Calculated properties

Sr<sub>2</sub>LaGaO<sub>5</sub> (strontium lanthanum gallium oxide) in Fmmm, #69, Li<sub>Sr</sub>, 8g site at (0.17, 0, 0), under growth conditions most favorable to the defect by r2SCAN with HSE06 band edges => formation energy at the VBM for charge state +1 1.10 eV, formation energy at the VBM for charge state 0 1.45 eV, formation energy at the VBM for charge state -1 2.31 eV
C<sub>8</sub>H<sub>10</sub>N<sub>4</sub>O<sub>2</sub> in P2<sub>1</sub>/c, #14 by r2SCAN+rVV10 => avg. Bader charge (C) 0.29 e, avg. Bader charge (H) 0.34 e, avg. Bader charge (O) -0.82 e, avg. Bader charge (N) -1.00 e
Mn-Ir compound MnIr<sub>5</sub> in Cmmm, #65 by r2SCAN => net magnetic moment μ 0.35 μ_B/atom
Ca6RhGa2 in P-62m by r2SCAN => ħω_p 2.44 eV, RMS Fermi velocity 4.03 ×10⁵ m/s, interconnect figure of merit ρλ 39.8 ×10⁻¹⁶ Ω m², minimum plasma frequency 1.90 eV, Drude plasma energy (maximum over directions) 3.25 eV, ρλ product along the best axis 27.0 ×10⁻¹⁶ Ω m²